Calculated properties

Compound, Space group, System, Method, Wave-like tunneling fraction of the lattice thermal conductivity at 300 K from the Boltzmann transport equation in r2SCAN with the mass of one element altered [%], Relative weight of four-phonon processes in the scattering of heat-conducting phonons at 300 K after changing the mass of one atomic species (r2SCAN Boltzmann transport) [%], "Mean free path above which phonons carry half of the heat at 300 K (Boltzmann transport equation, r²SCAN, altered mass for one element) [nm]", Lattice thermal conductivity along the a axis at 300 K from the Boltzmann transport equation in r2SCAN with the atomic mass of one element changed [W/(m K)], r2SCAN lattice thermal conductivity κ_lat in the b direction at 300 K from the Boltzmann transport equation with one element's mass altered [W/(m K)], "κ_ph ∥ c (300 K, phonon BTE, DFT-r2SCAN, modified mass for one element) [W/(m K)]"
ordered Mg₀.₅Hg₀.₂₅Cd₀.₂₅S, I-42m, "temperature: 300, mass of: S, mass: 79.0", "Boltzmann equation in r2SCAN+rVV10, with S's mass set to 79", 5.00, 25.0, 16.3, 2.89, 2.89, 1.60